DFT results

Within r²SCAN+rVV10, MgO(100) (Fm3̄m) covered by ScS(100) (Fm3̄m) is found to have a shortest film–substrate distance of 2.23 Å and an interface dipole potential of 0.896 eV.
A Sb vacancy (VSb) in gallium aluminum antimonide (GaAl₃Sb₄) in P4̄3m (at the chemical potential limit most favorable to the defect) was studied in r²SCAN+rVV10 with HSE06 band edges, where its charge-state -3 formation energy (EF at the VB maximum) equals 6.33 eV.
Within r²SCAN+rVV10, Si₂₄.₉Zr₇.₅B₃.₂O₅₄.₁N₁₀.₃ glass (remark: a learned potential made the glass; this method failed its lab check; its conductivities tend to be low) is found to have a harmonic Allen-Feldman heat conductivity at 300 K of 0.775 W m-1 K-1 and a Dth at 300 K of 0.413 mm²/s.
Electrons in KSmTe2 in R-3m was studied in r²SCAN with spin–orbit coupling, where its absolute Seebeck coefficient S(T = 300 K) at doping level N = 1e+18 cm⁻³ equals -528 μV K⁻¹, its absolute Seebeck coefficient S(T = 300 K) at doping level N = 1e+19 cm⁻³ equals -332 μV K⁻¹, its absolute Seebeck coefficient S(T = 300 K) at doping level N = 1e+20 cm⁻³ equals -151 μV K⁻¹ and its absolute Seebeck coefficient S(T = 300 K) at doping level N = 1e+21 cm⁻³ equals -43 μV K⁻¹.
iron(II) selenate in Pmn2₁ was studied in r²SCAN+U, where its Fe 3d electron count per atom (filled states) equals 6.1, its barycentre of the filled part of the Fe 3d band referenced to the valence band edge Ev equals -3.32 eV, its Se 4p electron count per atom (filled states) equals 1.4, its barycentre of the filled part of the Se 4p band referenced to the valence band edge Ev equals -7.19 eV, its O 2p electron count per atom (filled states) equals 4.9 and its barycentre of the filled part of the O 2p band referenced to the valence band edge Ev equals -4.14 eV.
Hole carriers in magnesium mercury sulfide (MgHgS₂) in Cm was studied in r²SCAN with spin–orbit coupling, where its absolute Seebeck coefficient S(T = 900 K) at doping level N = 1e+18 cm⁻³ equals 734 μV K⁻¹, its absolute Seebeck coefficient S(T = 900 K) at doping level N = 1e+19 cm⁻³ equals 536 μV K⁻¹, its absolute Seebeck coefficient S(T = 900 K) at doping level N = 1e+20 cm⁻³ equals 341 μV K⁻¹ and its absolute Seebeck coefficient S(T = 900 K) at doping level N = 1e+21 cm⁻³ equals 169 μV K⁻¹.
Conduction-band electrons in niobium dioxide in I4₁/a was studied in HSE06 with spin–orbit coupling, where its absolute Seebeck coefficient S(T = 300 K) at doping level N = 1e+18 cm⁻³ equals -542 μV K⁻¹, its absolute Seebeck coefficient S(T = 300 K) at doping level N = 1e+19 cm⁻³ equals -347 μV K⁻¹, its absolute Seebeck coefficient S(T = 300 K) at doping level N = 1e+20 cm⁻³ equals -176 μV K⁻¹ and its absolute Seebeck coefficient S(T = 300 K) at doping level N = 1e+21 cm⁻³ equals -60 μV K⁻¹.
Within r²SCAN+rVV10 shifted to the HSE06 gap, SnBaSiS₄ in P2₁/m is found to have a calculated absorption onset relative to the band gap of 0.18 eV, a direct-transition absorption onset at α = 10 × 10⁴ cm⁻¹ of 3.49 eV, a direct contribution to the absorption coefficient at 589 nm of 0.00 per μm and an ideal solar cell efficiency for a 0.5 μm thick absorber with direct absorption only of 9.0 %.
silver cobalt scandium fluoride (AgCoScF₆) in P3̄1c was studied in r²SCAN+U, where its distance to the convex hull equals 54 meV per atom and its ρ_calc equals 4.18 g cm⁻³.
Within DFT (r2SCAN), Y4Ta2Ga3C3 in C2/c is found to have a ρλ along the worst axis of 88.1 ×10⁻¹⁶ Ω m².
Within HSEsol, Sn₂AsI in R3̄m (in the Pb₂AsI lattice) is found to have a calculated band gap Eg of 0.00 eV.
trititanium pentoxide in C2/m was studied in DFT-PBEsol, where its bulk modulus B0 equals 185 GPa.
AlIn₂NAs₂ in I4̄m2 (biaxial ε∥ = +0.5%, (001) plane) was studied in DFT-PBEsol (remark: without LO-TO splitting), where its highest-frequency Γ mode without LO–TO splitting equals 414 1/cm.
The Mössbauer signal from 119Sn nuclei in intermetallic La₆ZnSn₂ in P6̄2m was studied in DFT (r2SCAN), where its Sn Mössbauer isomer shift with respect to CaSnO₃ or SnO₂ equals 1.84 mm/s, its Sn Mössbauer ΔEQ equals 0.11 mm/s, its electric field gradient (EFG) Vzz at tin nuclei equals -1.33 ×10²¹ V/m² and its Sn-site field-gradient asymmetry parameter equals 0.00.
Within DFT-PBEsol, Ti₄WNbSi₂C₈ in Pm is found to have a calculated band gap Eg of 0.00 eV.
Within r²SCAN+rVV10, potassium sodium protactinium sulfide (K₄NaPa₃S₈) in R3̄m is found to have a formation energy of -1.76 eV per atom.